Simulation summary

At the DFT (r2SCAN) level, Ti₄Ir₃ in No. 2 shows an energy above the convex hull of 22 meV/atom, a cohesive energy of 6.59 eV/atom, a density of states at the Fermi level of 0.54 per eV per atom, a Sommerfeld constant without mass enhancement of 8.89 mJ/(mol K²), a mass per unit volume of 12.2 g/cm3 and a formation energy E_f calculated with spin–orbit coupling (SOC) of -0.856 eV/atom.

According to DFT (r2SCAN), CaNi₂Si₂ in No. 139 has an energy above the convex hull of 0.0 meV/atom, a cohesive energy of 4.80 eV/atom, a density of states at the Fermi level of 0.54 per eV per atom, a Sommerfeld constant without mass enhancement of 6.35 mJ/(mol K²) and a mass per unit volume of 4.69 g/cm3.

According to DFT (r2SCAN), LaCe₃Sm₂N₆ in No. 12 has an energy above the convex hull of 5 meV/atom, a density of states at the Fermi level of 0.54 per eV per atom, a Sommerfeld constant without mass enhancement of 15.1 mJ/(mol K²), a mass per unit volume of 7.89 g/cm3 and a total magnetic moment without the Sm 4f contribution of 0.00 μB per formula unit.

According to DFT (r2SCAN), Yb₅Fe₄Al₁₇Si₆ in No. 123 has an energy above the convex hull of 90 meV/atom, a cohesive energy of 3.98 eV/atom, a density of states at the Fermi level of 0.39 per eV per atom, a Sommerfeld constant without mass enhancement of 29.8 mJ/(mol K²), a mass per unit volume of 5.49 g/cm3 and a formation energy E_f calculated with spin–orbit coupling (SOC) of -0.303 eV/atom.

According to DFT (r2SCAN), CaPd₄P₃ in No. 123 has an energy above the convex hull of 39 meV/atom, a cohesive energy of 4.32 eV/atom, a density of states at the Fermi level of 0.50 per eV per atom, a Sommerfeld constant without mass enhancement of 9.36 mJ/(mol K²) and a mass per unit volume of 7.18 g/cm3.

According to DFT (r2SCAN), TaCoPd in No. 12 has an energy above the convex hull of 28 meV/atom, a cohesive energy of 5.87 eV/atom, a density of states at the Fermi level of 0.31 per eV per atom, a Sommerfeld constant without mass enhancement of 2.19 mJ/(mol K²), a mass per unit volume of 13.19 g/cm3 and a formation energy E_f calculated with spin–orbit coupling (SOC) of -0.281 eV/atom.

At the DFT (r2SCAN) level, ordered CuSe₀.₇₅S₀.₂₅ in No. 31 shows an energy above the convex hull of 34 meV/atom, a cohesive energy of 3.46 eV/atom, a density of states at the Fermi level of 0.75 per eV per atom, a Sommerfeld constant without mass enhancement of 3.54 mJ/(mol K²) and a mass per unit volume of 5.62 g/cm3.

According to DFT (r2SCAN), Ni₈Rh₂Zn in No. 12 has an energy above the convex hull of 49 meV/atom, a cohesive energy of 4.54 eV/atom, a density of states at the Fermi level of 0.96 per eV per atom, a Sommerfeld constant without mass enhancement of 25.0 mJ/(mol K²) and a mass per unit volume of 9.79 g/cm3.

According to DFT (r2SCAN), TiCoP in No. 62 has an energy above the convex hull of 0.0 meV/atom, a cohesive energy of 5.40 eV/atom, a density of states at the Fermi level of 0.17 per eV per atom, a Sommerfeld constant without mass enhancement of 1.20 mJ/(mol K²) and a mass per unit volume of 6.36 g/cm3.

At the DFT (r2SCAN) level, Pd₃Bi₂P in No. 63 shows an energy above the convex hull of 102 meV/atom, a cohesive energy of 3.64 eV/atom, a density of states at the Fermi level of 0.54 per eV per atom, a Sommerfeld constant without mass enhancement of 7.68 mJ/(mol K²), a mass per unit volume of 10.15 g/cm3 and a formation energy E_f calculated with spin–orbit coupling (SOC) of -0.239 eV/atom.

According to r²SCAN+rVV10, Ta₂CSe₂ in No. 166 has an energy above the convex hull of 0.0 meV/atom, a cohesive energy of 6.87 eV/atom, a density of states at the Fermi level of 0.18 per eV per atom, a Sommerfeld constant without mass enhancement of 2.10 mJ/(mol K²), a mass per unit volume of 10.16 g/cm3 and a formation energy E_f calculated with spin–orbit coupling (SOC) of -0.911 eV/atom.

At the DFT (r2SCAN) level, NbNi₂Si₂ in No. 139 shows an energy above the convex hull of 44 meV/atom, a cohesive energy of 5.61 eV/atom, a density of states at the Fermi level of 0.50 per eV per atom, a Sommerfeld constant without mass enhancement of 5.85 mJ/(mol K²) and a mass per unit volume of 6.94 g/cm3.

At the DFT (r2SCAN) level, Sc₂NiRh in No. 123 shows an energy above the convex hull of 10 meV/atom, a cohesive energy of 5.30 eV/atom, a density of states at the Fermi level of 0.51 per eV per atom, a Sommerfeld constant without mass enhancement of 4.76 mJ/(mol K²) and a mass per unit volume of 6.49 g/cm3.

At the DFT (r2SCAN) level, Ti₂S₃ (titanium sesquisulfide) in No. 148 shows an energy above the convex hull of 17 meV/atom, a cohesive energy of 5.27 eV/atom, a density of states at the Fermi level of 0.58 per eV per atom, a Sommerfeld constant without mass enhancement of 6.80 mJ/(mol K²) and a mass per unit volume of 3.60 g/cm3. Measurements on Ti2S3 (phase not stated) find a density of 3.56 g/cm³ (298 K).

At the DFT (r2SCAN) level, Mg₂AgAuGa in No. 11 shows an energy above the convex hull of 41 meV/atom, a cohesive energy of 2.82 eV/atom, a density of states at the Fermi level of 0.28 per eV per atom, a Sommerfeld constant without mass enhancement of 3.25 mJ/(mol K²), a mass per unit volume of 7.71 g/cm3 and a formation energy E_f calculated with spin–orbit coupling (SOC) of -0.326 eV/atom.

According to DFT (r2SCAN), Ag₉Ge₂O₈I in No. 12 has an energy above the convex hull of 11 meV/atom, a cohesive energy of 3.54 eV/atom, a density of states at the Fermi level of 0.04 per eV per atom, a Sommerfeld constant without mass enhancement of 2.0 mJ/(mol K²), a mass per unit volume of 6.86 g/cm3 and a formation energy E_f calculated with spin–orbit coupling (SOC) of -0.663 eV/atom.

According to DFT (r2SCAN), Y₁₁Cu₄In₉ in No. 65 has an energy above the convex hull of 3 meV/atom, a cohesive energy of 3.98 eV/atom, a density of states at the Fermi level of 0.62 per eV per atom, a Sommerfeld constant without mass enhancement of 35.0 mJ/(mol K²) and a mass per unit volume of 6.48 g/cm3.

According to DFT (r2SCAN), Ru₄AuGa₅ in No. 123 has an energy above the convex hull of 46 meV/atom, a cohesive energy of 4.57 eV/atom, a density of states at the Fermi level of 0.60 per eV per atom, a Sommerfeld constant without mass enhancement of 14.2 mJ/(mol K²), a mass per unit volume of 11.23 g/cm3 and a formation energy E_f calculated with spin–orbit coupling (SOC) of -0.287 eV/atom.

According to r²SCAN+rVV10, Rb4MnS4 in P42/nmc has an energy above the convex hull of 54 meV/atom, a cohesive energy of 3.30 eV/atom, a density of states at the Fermi level of 0.13 per eV per atom, a Sommerfeld constant without mass enhancement of 2.70 mJ/(mol K²) and a mass per unit volume of 3.08 g/cm3.

According to DFT (r2SCAN), YSc₂ZrN₄ in No. 160 has an energy above the convex hull of 38 meV/atom, a cohesive energy of 6.69 eV/atom, a density of states at the Fermi level of 0.15 per eV per atom, a Sommerfeld constant without mass enhancement of 2.80 mJ/(mol K²) and a mass per unit volume of 5.50 g/cm3.

At the DFT (r2SCAN) level, MoFeIr2 in I4/mmm shows an energy above the convex hull of 57 meV/atom, a cohesive energy of 6.37 eV/atom, a density of states at the Fermi level of 0.60 per eV per atom, a Sommerfeld constant without mass enhancement of 5.64 mJ/(mol K²), a mass per unit volume of 15.87 g/cm3 and a formation energy E_f calculated with spin–orbit coupling (SOC) of -0.234 eV/atom.

According to DFT (r2SCAN), Cu5ZnAl2 in P4/mmm has an energy above the convex hull of 26 meV/atom, a cohesive energy of 3.70 eV/atom, a density of states at the Fermi level of 0.23 per eV per atom, a Sommerfeld constant without mass enhancement of 4.32 mJ/(mol K²) and a mass per unit volume of 7.34 g/cm3.

According to DFT (r2SCAN), Ba₂Cd₃In in No. 8 has an energy above the convex hull of 2 meV/atom, a cohesive energy of 2.06 eV/atom, a density of states at the Fermi level of 0.62 per eV per atom, a Sommerfeld constant without mass enhancement of 8.82 mJ/(mol K²) and a mass per unit volume of 6.22 g/cm3.

At the DFT (r2SCAN) level, ScZr₁₄Nb in No. 38 shows an energy above the convex hull of 86 meV/atom, a cohesive energy of 5.56 eV/atom, a density of states at the Fermi level of 1.14 per eV per atom, a Sommerfeld constant without mass enhancement of 42.9 mJ/(mol K²) and a mass per unit volume of 6.37 g/cm3.